Calculated properties

r2SCAN+U predicts that a (001) slab of VZrO4 (#13) (outermost layer O, subsurface O and ZrV, from the bulk band edges) has a surface electron affinity of 4.94 eV.
DFT (r2SCAN) gives InFeMn2N (#123) a bulk modulus of 121 GPa.
DFT (r2SCAN) predicts that VCa5P4 (#11) has a volume of 24.0 Å³/atom.
r2SCAN+rVV10 gives Te2SO7 (Pmn21) an energy above hull of 16 meV/atom, a cohesive energy of 4.05 eV/atom, a density of 4.85 g/cm³ and a formation energy with spin-orbit coupling of -1.238 eV/atom. Experiment gives Te2SO7 (Pmn21) a density of 4.61 g/cm³ (calculated from X-ray cell).
r2SCAN with HSE06 band edges predicts that titanium at the niobium position in ilmenite-type lithium niobate has a unpaired electrons (charge +2) of 1, a unpaired electrons (charge +1) of 0.00 and a unpaired electrons (charge -1) of 0.00.
r2SCAN+rVV10 predicts that the cubic Au(111)/cubic K3OI(100) interface has a shortest distance across of 2.22 Å and an interface dipole of 3.26 eV.
r2SCAN+rVV10 gives Sr8NiZn2 (C2/m) an energy of formation of 0.01 eV/atom.
hybrid DFT (HSE06) gives VEuBaO4 (#5) a theoretical gap of one spin of 3.63 eV.
DFT (r2SCAN) predicts that Rh6BaSb4 (#187) has a states at Fermi level with spin-orbit coupling of 0.56 per eV per atom.
DFT (r2SCAN) predicts that PtSr2SbO6 (#12) has an energy above hull of 64 meV/atom, a cohesive energy of 4.92 eV/atom, a density of 6.93 g/cm³ and a formation energy with spin-orbit coupling of -2.037 eV/atom.
DFT (LDA) predicts that SnBr2I2 (C2/c) has a hole mass (harmonic mean over directions) of 1.988 m_e.
r2SCAN+rVV10 predicts that AcSm2Cs3Se6 (#12) has a mean electron mass of 0.51 m_e.
DFT (r2SCAN) gives Sn4Au2Ba3 (#12) a theoretical band gap of 0.00 eV.
r2SCAN+rVV10 predicts that the tetragonal ZnSb2O6(101)/monoclinic InTaO4(010) interface has a work of separation of 1.26 J/m², a shortest distance across of 1.97 Å and an interface dipole of 0.312 eV.
DFT (LDA) gives In3AlSe4 (#221) an energy of formation of -0.43 eV/atom.
r2SCAN+U predicts that SrNiF5 (C2/c) has a mean electron mass of 7.70 m_e.
r2SCAN+rVV10 predicts that USr2Tl3Te6 (#12) has a volume of 36.5 Å³/atom.
r2SCAN+rVV10 and r2SCAN predicts that alpha-mercury sulfide has an electron Frohlich coupling of 1.54, an electron polaron binding of 30 meV, an electron polaron mass of 0.79 m_e and a mean longitudinal polar phonon of 19 meV.
DFT (r2SCAN) gives MoVP (#62) an interband ε2 (0.5 eV) of 106, an interband ε2 (0.75 eV) of 68, an interband ε2 (1 eV) of 59, an interband ε2 (1.25 eV) of 45, an interband ε2 (1.5 eV) of 35 and an interband ε2 (2 eV) of 30.
SCAN+rVV10 predicts that AlIn2NP2 (#119) has a volume of 20.1 Å³/atom.
DFT (r2SCAN) gives Mg2Sr2GeSi (#187) an energy above hull of 74 meV/atom, a cohesive energy of 3.08 eV/atom and a density of 3.33 g/cm³.
DFT (r2SCAN) predicts that PaTcIn (C2/m) has a plasma frequency of 2.44 eV, a rms Fermi velocity of 2.98 ×10⁵ m/s, a resistivity times mean free path of 26.5 ×10⁻¹⁶ Ω m², a lowest plasma frequency of 2.13 eV, a highest plasma frequency of 2.78 eV and a resistivity times mean free path along best axis of 20.4 ×10⁻¹⁶ Ω m².
hybrid DFT (HSE06) predicts that the Ca 2p3/2 core level of calcite calcium carbonate (#167) has a binding energy from the valence band top of 343.40 eV.
r2SCAN+rVV10 predicts that the trigonal Tm2O2S(0001)/orthorhombic Cu2CdGeS4(010) interface has a work of separation of 0.777 J/m², a shortest distance across of 2.05 Å and an interface dipole of -0.704 eV.
hybrid DFT (HSE06) gives a missing silicon atom complexed with phosphorus at the germanium position in zincblende SiGe (#216) (atomically ordered alloy) (remark: another spin is within 0.1 eV) a net spin moment (charge -1) of 2 μB.
HSE12s predicts that AgNiRhIr (#35) has a density of states within about 0.2 eV of the Fermi level of 0.432 states/eV per atom, a spin polarisation near the Fermi level of -25.84 % and a largest spin moment on one atom of 1.482 μB.
PET-OMAD-S (machine-learned potential) predicts that molybdenum diarsenide (MoAs2) (#12) (at 5 gigapascals) (remark: without LO-TO splitting) has a top optical phonon of 316 cm-1.
HSE06+SOC predicts that In0.25Ga0.75P/ZnSe0.8125Te0.1875 on Ge(110) (remark: this method failed a lab check: barrier for electrons) has an electron barrier from the first layer into the second of -0.016 eV.
r2SCAN+rVV10 predicts that Ga2BiSe4 (#126) (at 300 kelvin) has a median speed (heat carriers along the worst direction) of 1.2 km/s and a median lifetime (heat carriers along the worst direction) of 51 ps.
RPA predicts that Li3Al2 (R-3m) (on the r2SCAN structure) has an energy of formation of -0.21 eV/atom.
MACE-MPA-0 (machine-learned potential) predicts that ZrTiFe2Ir2Ga2 (P-4m2) has a volume of 14.5 Å³/atom.
r2SCAN+U gives rutile nickel fluoride (#136) a largest spin moment within a sphere of 1.75 μB, a mean spin splitting in the top 1 eV of filled states of 0.048 eV, a mean spin splitting in the bottom 1 eV of empty states of 0.040 eV and a best other order less best altermagnet of 4.4 meV per magnetic atom. Experimentally, NiF2 (P42/mnm) has an ordered moment of 2 μB (rutile, for Ni).